Calculated properties

| Formula | Symmetry | Functional | Electron density of states mass [m_e] | Effective density of conduction states at 300 K [per cm³] | Distance to the next conduction band [eV] | Hole mass [m_e] | Hole density of states mass [m_e] | Effective density of valence states at 300 K [per cm³] |
|---|---|---|---|---|---|---|---|---|
| CdPb₃Cl₈ | C222, no. 21 | r2SCAN+rVV10 | 0.81 | 1.8e+19 | 0.13 | 0.45 | 0.95 | 2.3e+19 |